DFT results

At the r²SCAN+rVV10 level, Te5Ti4 (C2/m) (remark: the magnetic order is undecided) shows a net moment of 3.94 μB/formula unit.
At the DFT (r2SCAN) level, O16SnTi3Zn8 (Pm) shows a net moment of 0.00 μB/formula unit.
At the DFT (r2SCAN) level, Li2PbSnS4 (I-42m) shows a net moment of 0.00 μB/formula unit.
At the DFT (PBEsol) level, Sb16Si7TcZn8 (I-4) shows a net moment of 0.00 μB/formula unit.
At the HSE06+D3 level, Hg4Se3S5O28 (P1) shows a net moment of 0.00 μB/formula unit.
According to r²SCAN+U, CsFeO4P (P21) has a net moment of 0.00 μB/formula unit.
At the r²SCAN+rVV10 level, CrNbRuSe6 (Cm) (remark: the magnetic order is undecided) shows a net moment of 0.00 μB/formula unit.
According to DFT (r2SCAN), CdGe2P4Zn (I-4) has a net moment of 0.00 μB/formula unit.